Calculations on monoclinic CuCd2GaTe2S2 (C2, No. 5) with PET-OMat-S (machine-learned potential) yield a volume of the conventional unit cell of 430.0 Å³ and a number of formula units Z of 2.